zinc-blende BN(110) on cubic PbSe(110); r2SCAN+rVV10; interface separation energy: 0.471 J/m2; shortest distance across the interface: 2.40 Å; dipole-induced potential shift at the interface: 0.825 eV